DFT results

Task: estimate the r²SCAN+rVV10 result for rhombohedral Ba3P (R-3m).
Answer: conventional cell volume (hexagonal axes) 646.7 Å³ and number of atoms in the cell 12

Task: estimate the HSE06 result for HfZrAl (P63/mmc).
Answer: conventional cell volume 121.3 Å³, number of atoms in the cell 6 and volume per atom 20.22 Å³

Task: estimate the WC result for cubic Y3GeC (Pm-3m).
Answer: conventional cell volume 108.0 Å³ and number of atoms in the cell 5

Q: What does r2SCAN give for monoclinic In2PAs (C2/m)?
A: The conventional cell volume is 438.3 Å³ and the number of formula units Z is 4.

Task: estimate the PBE result for rhombohedral HfSnN2 (R3m).
Answer: conventional cell volume (hexagonal axes, Z = 3) 191.6 Å³

Task: estimate the r2SCAN result for trigonal B3GaN4 (P3m1).
Answer: conventional cell volume 57.42 Å³ and number of formula units Z 1

Task: estimate the PBEsol result for tetragonal GaAl4P2As3 (I-4m2).
Answer: conventional cell volume 436.9 Å³ and number of formula units Z 2

Task: estimate the r2SCAN result for AlB2-type WB2 (P6/mmm).
Answer: conventional cell volume 26.24 Å³, number of atoms in the cell 3 and volume per atom 8.747 Å³

Task: estimate the HSE06 result for hexagonal Zr3ReAl3Si2 (P-62m).
Answer: conventional cell volume (Z = 1) 154.4 Å³ and volume per atom 17.16 Å³

Task: estimate the PBEsol result for orthorhombic Ti3PbO (Cmcm).
Answer: conventional cell volume (20 atoms) 303.0 Å³

Task: estimate the PBE result for trigonal HfMoN2 (P-3m1).
Answer: conventional cell volume (Z = 1) 44.13 Å³

Q: What does r2SCAN give for triclinic CaVO2(SO3) (P-1)?
A: The conventional cell volume is 195.2 Å³, the number of formula units Z is 2 and the volume per atom is 12.20 Å³.

Task: estimate the PBEsol result for tetragonal WCu2Al (P4mm).
Answer: conventional cell volume 52.44 Å³ and number of atoms in the cell 4

Q: What does SevenNet-0 (machine-learned potential) give for orthorhombic BeSiP2 (Pna21)?
A: The conventional cell volume (16 atoms) is 269.2 Å³.

Q: What does HSE06+D3 give for orthorhombic ScSbTe3 (Pnma)?
A: The conventional cell volume is 600.8 Å³ and the number of atoms in the cell is 20.

Q: What does r2SCAN give for trigonal Bi2CN2O2 (P-3m1)?
A: The conventional cell volume (Z = 1) is 109.5 Å³.

Task: estimate the PET-MAD-S 1.6 (machine-learned potential) result for hexagonal ScAuGe (P63mc).
Answer: conventional cell volume 112.0 Å³, number of atoms in the cell 6 and volume per atom 18.67 Å³

Q: What does r²SCAN+rVV10 give for orthorhombic TlAuS (Pmma)?
A: The conventional cell volume is 154.9 Å³ and the number of formula units Z is 2.

Task: estimate the PBEsol result for orthorhombic NbSi (Cmmm).
Answer: conventional cell volume (Z = 2) 61.69 Å³

Task: estimate the PBEsol result for orthorhombic LuSeF (Cmcm).
Answer: conventional cell volume 241.7 Å³, number of atoms in the cell 12 and volume per atom 20.14 Å³

Q: What does GFN1-xTB (tight binding) give for fluorite-type CoSi2?
A: The conventional cell volume is 164.1 Å³ and the number of formula units Z is 4.

Q: What does r2SCAN give for La6Zn4AlSi (I4/mmm)?
A: The conventional cell volume (24 atoms) is 635.9 Å³ and the volume per atom is 26.50 Å³.

Task: estimate the r²SCAN+rVV10 result for orthorhombic KCuHfTe2S (Cmcm).
Answer: conventional cell volume (Z = 4) 611.0 Å³

Q: What does PBE+D3(BJ) give for trigonal Mo2SeTe3 (P3m1)?
A: The conventional cell volume is 137.9 Å³ and the number of formula units Z is 1.

Task: estimate the r²SCAN+rVV10 result for C9H12N4S (P-1).
Answer: conventional cell volume (Z = 2) 469.0 Å³

Q: What does EAM (force field) give for L12 PtPd3?
A: The conventional cell volume (Z = 1) is 58.51 Å³.

Task: estimate the r2SCAN result for triclinic Li3AgCd2Ge2Se6Te2 (P1).
Answer: conventional cell volume 423.6 Å³, number of formula units Z 1 and volume per atom 26.48 Å³

Task: estimate the r2SCAN result for GaBNSb (Pmn21).
Answer: conventional cell volume (Z = 2) 118.7 Å³ and volume per atom 14.84 Å³

Task: estimate the OFR2 result for Nb2CSb MAX phase (P63/mmc).
Answer: conventional cell volume (Z = 2) 125.9 Å³

Task: estimate the r²SCAN-L result for InAl4Sb4P (Cm).
Answer: conventional cell volume (20 atoms) 564.8 Å³

Q: What does PBEsol give for tetragonal Ge (I4/mmm)?
A: The conventional cell volume is 36.38 Å³ and the number of atoms in the cell is 2.

Task: estimate the PET-OMat-S (machine-learned potential) result for orthorhombic W2MoSi6 (C222).
Answer: conventional cell volume (18 atoms) 244.5 Å³ and volume per atom 13.58 Å³